DFT results

MnRhP (space group P-62m) | HSE12s (remark: doubtful) | volume of the conventional unit cell (Z = 3) 126.9 Å³
NbTaC₂ (space group P4/nmm) | PBEsol | volume of the conventional unit cell 87.81 Å³ | number of formula units Z 2
LiYSn (space group P6₃mc) | r2SCAN | volume of the conventional unit cell 139.7 Å³ | number of formula units Z 2
MgNi2In (space group P4/mmm) | HSE06 | volume of the conventional unit cell 57.71 Å³ | number of formula units Z 1
CdTiSeO₆ (space group P312) | B3LYP | volume of the conventional unit cell 106.9 Å³ | number of formula units Z 1
Cs2Ra2Pt3 (space group I213) | r2SCAN | volume of the conventional unit cell 989.2 Å³ | number of atoms in the cell 28
La₂PdAl (space group R3m) | r2SCAN | volume of the conventional unit cell (hexagonal axes) 304.2 Å³ | number of formula units Z 3 | volume per atom 25.35 Å³
WC-type NbN | PBE | volume of the conventional unit cell 21.89 Å³ | number of atoms in the cell 2 | volume per atom 10.95 Å³